First-principles data

[r²SCAN] Au4 Ba2 In3 Sn1 in P-4m2, No. 115: nearest neighbours (Au–In) = 2.76 Å, nearest neighbours (Au–Sn) = 2.83 Å, nearest neighbours (Ba–Au) = 3.64 Å
[r2SCAN with spin–orbit coupling] Au1 P1 Se4 in P-1, No. 2: valence spin splitting = 0.00 meV, valence spin splitting coefficient α = 0.00 eV Å, conduction spin splitting = 0.00 meV, conduction spin splitting coefficient α = 0.00 eV Å
[r2SCAN with HSE06 band edges] Fe1 Sb1 Se1 in P21/c, No. 14, I dopant on a Se site (I_{Se}): zero phonon line (hole capture at charge 0) = 0.75 eV, relaxation energy (hole capture at charge 0) = 0.13 eV, mean phonon energy (hole capture at charge 0) = 30 meV, lower bound on the Huang Rhys factor (hole capture at charge 0) = 4.2, classical barrier to nonradiative capture (hole capture at charge 0) = 0.77 eV, emission peak if radiative (hole capture at charge 0) = 0.62 eV
[r2SCAN+rVV10] Ba3 Bi4 Pd4 in Immm, No. 71: permittivity at 633 nm (ε1) = 0.98, permittivity at 633 nm (ε2) = 8.0
[r2SCAN+U] CaCr2O4 in Pmmn, at 300 K: median speed (heat carriers along the worst direction) = 3.0 km/s, median lifetime (heat carriers along the worst direction) = 15 ps
[PBEsol] Sn3SiGe4 in Pmm2, at 1.5 GPa: volume = 26.0 Å³ per atom
[optB88-vdW] Cd1 Mg1 Pd4 Pt4 in C2/m, No. 12: density of states within about 0.4 eV of the Fermi level = 1.014 states/eV per atom
[r²SCAN] ScZrCu in Fmmm: bulk modulus = 93 GPa
[r²SCAN] GaAl4N5 in Cc: density = 3.88 g/cm³, energy above competing phases = 3 meV/atom, cohesive energy = 5.55 eV/atom
[r²SCAN] (110)-oriented Au2 Cu1 Ta1 surface in P4mm, No. 99, film 6.1 angstroms in thickness: calculated band gap = 0.00 eV
[HSE06 with spin–orbit coupling] Al1 As1 S1 Zn1 in R3m, No. 160, free holes: highest power factor over relaxation time (with a coefficient of at least 100 microvolt per K, 300 K) = 4.5 ×10¹⁰ W/(m K² s), highest power factor over relaxation time (with a coefficient of at least 100 microvolt per K, 600 K) = 21 ×10¹⁰ W/(m K² s)
[r²SCAN] C1 Ga1 Sc1 Ti2 in P4/mmm, No. 123: permittivity at 633 nm (ε1) = 17, permittivity at 633 nm (ε2) = 21
[r2SCAN+rVV10] orthorhombic CuTe, neutral Cu vacancy (V_{Cu}), Cu-rich limit: formation energy = 0.39 eV
[r2SCAN with HSE06 band edges] wurtzite GaP, Ga antisite on the P site (Ga_{P}): zero phonon line (hole capture at charge -2) = 1.19 eV, relaxation energy (hole capture at charge -2) = 0.21 eV, mean phonon energy (hole capture at charge -2) = 29 meV, lower bound on the Huang Rhys factor (hole capture at charge -2) = 7.4, classical barrier to nonradiative capture (hole capture at charge -2) = 1.12 eV, emission peak if radiative (hole capture at charge -2) = 0.98 eV
[r2SCAN+rVV10] Cs2 Ga1 S4 Sc1 in Fddd, No. 70: electron density of states mass = 0.61 m_e, effective density of conduction states at 300 K = 1.2e+19 per cm³, distance to the next conduction band = 0.15 eV, hole mass = 2.0 m_e, hole density of states mass = 2.8 m_e, effective density of valence states at 300 K = 1.1e+20 per cm³
[r2SCAN+rVV10] F2 Np1 O2 in R-3m, No. 166: formation energy = -3.24 eV per atom